Computed values

## CuNpBr6 (C2)
r2SCAN+rVV10 results
electron density of states mass: 6.1 m_e
effective density of conduction states at 300 K: 3.7e+20 per cm³
distance to the next conduction band of its spin: 1.15 eV
hole mass: 17 m_e
hole density of states mass: 9.0 m_e
effective density of valence states at 300 K: 6.7e+20 per cm³

## C10H10BrNO3S (P-1)
r2SCAN+rVV10 results
energy of formation: -0.22 eV per atom

## CaGa2As2 (P6_3/mmc), electron transport
r2SCAN + SOC results
remark: The undoped crystal's own electrons and holes change the coefficient by 10 μV/K or more up to 10¹⁹ per cm³ at 600 K and up to 10¹⁹ at 900 K, and the second set's often at heavier doping and lower temperature too. Those values hang on the gap, and on giving electrons and holes the same relaxation time. r2SCAN usually makes a gap too narrow. HSE06 gives these bands a gap of 0.47 eV
highest power factor over relaxation time (with a coefficient of at least 100 microvolt per K, 300 K): 6.1 ×10¹⁰ W/(m K² s)
highest power factor over relaxation time (with a coefficient of at least 100 microvolt per K, 600 K): 53 ×10¹⁰ W/(m K² s)

## orthorhombic antimony(III) selenide (Pnma), freestanding sheet, 2-layer stack
LDA results
surface electron affinity: 4.41 eV
measured: Sb2Se3 (Pnma): surface electron affinity 4.15 eV

## La3Ir2PtZn3 (P-62m)
r²SCAN results
permittivity at 633 nm (ε1): -2.5
permittivity at 633 nm (ε2): 21

## Y3Ni (Pnma)
r²SCAN results
bulk modulus: 52 GPa

## Ti5MoMn4 (P4/mmm)
r²SCAN results
resistivity times mean free path along worst axis: 122 ×10⁻¹⁶ Ω m²

## PtTe (P4_2/mmc)
r2SCAN+rVV10 results
interband onset: 0.85 eV
sunlight absorbed by an opaque piece: 57 %
daylight through a 10 nm film: 20 %
width of hyperbolic range: 0.00 eV
mean interband ε2 from 800 to 2500 nm: 3.0

## Sc4Ta2Sn3C3 (C2/c)
r²SCAN results
states at the Fermi level: 0.35 per eV per atom

## iron monoxide (C2/c)
r2SCAN+U results
thermal expansion at 300 K (a): 14.0 ppm/K
thermal expansion at 300 K (b): 8.2 ppm/K
thermal expansion at 300 K (c): 12.9 ppm/K
measured: FeO (Fm-3m): linear thermal expansion coefficient 12.2 10⁻⁶/K (293 to 773 K), linear thermal expansion coefficient 12.2 10⁻⁶/K (mean)

## magnesium monoxide, H interstitial (H_i)
r²SCAN results
metastable transition level above valence band (+1/0): 4.54 eV
metastable transition level above valence band (0/-1): 3.51 eV

## La2NiPtN (P4/mmm)
r²SCAN results
electrons per atom (filled shells, Pt 5d): 9.0
band centre from the Fermi level (filled shells, Pt 5d): -3.35 eV
electrons per atom (filled shells, N 2p): 4.1
band centre from the Fermi level (filled shells, N 2p): -4.18 eV